First-principles data

| Formula | Symmetry | System | Method | Constant-volume heat capacity at 298 K (r2SCAN, harmonic approximation) [J/(mol K)] | observed |
|---|---|---|---|---|---|
| PbSc2S | No. 166 | - | r2SCAN, harmonic, at constant volume | 91.6 | - |
| BaTa2O6 | Pbam | - | r2SCAN, harmonic, at constant volume | 173.7 | - |
| InSc3O | No. 221 | - | r2SCAN, harmonic, at constant volume | 111.5 | - |
| Mg2Ag3 | I4/mmm | - | r2SCAN+rVV10, harmonic, at constant volume | 118.5 | - |
| Zn4TeSe3 | R3m | - | r2SCAN, harmonic, at constant volume | 190.4 | - |
| C49 HfSi2 | Cmcm | - | r2SCAN, harmonic, at constant volume | 65.7 | heat capacity = 66.53 J/(mol K) (298.15 K) |
| FeSi-type OsSi | P213 | - | r2SCAN, harmonic, at constant volume | 43.0 | - |
| Sr2AlSiO6 | Fm-3m | - | r2SCAN, harmonic, at constant volume | 187 | - |
| Ti5MgO11 | No. 36 | - | r2SCAN, harmonic, at constant volume | 313 | - |
| InSbS | No. 62 | - | r2SCAN+rVV10, harmonic, at constant volume | 70.8 | - |
| MgAl6O10 | Cm | - | r2SCAN, harmonic, at constant volume | 272 | - |
| Sc2BeTe4 | No. 62 | - | r2SCAN+rVV10, harmonic, at constant volume | 162.4 | - |
| NiZrSi2 | No. 63 | - | r2SCAN, harmonic, at constant volume | 86.0 | - |
| Hf3AlN2 | No. 194 | - | r2SCAN, harmonic, at constant volume | 124.8 | - |
| BeHg3S4 | No. 121 | - | r2SCAN, harmonic, at constant volume | 179.2 | - |
| ZnAl2S4 | P21 | - | r2SCAN, harmonic, at constant volume | 149.8 | - |
| BeZn3Te4 | No. 215 | - | r2SCAN+rVV10, harmonic, at constant volume | 186.4 | - |
| CaAs2O6 | No. 162 | - | r2SCAN, harmonic, at constant volume | 154.8 | - |
| WB | No. 62 | - | r2SCAN, harmonic, at constant volume | 37.4 | WB (I41/amd): heat capacity = 33.52 J/(mol K) (298.16 K) |
| Tc2ThSi2 | No. 139 | - | r2SCAN, harmonic, at constant volume | 111.5 | - |
| MgB2O4 | No. 60 | - | r2SCAN, harmonic, at constant volume | 99.4 | - |
| InTi2C | No. 194 | element: In | r2SCAN, harmonic, at constant volume | 80.4 | - |
| TcNaO4 | No. 14 | - | r2SCAN+rVV10, harmonic, at constant volume | 112.2 | - |
| ZrSiO4 | I41/amd | - | r2SCAN, harmonic, at constant volume | 99.0 | heat capacity = 98.4 J/(mol K) (zircon, 298 K) |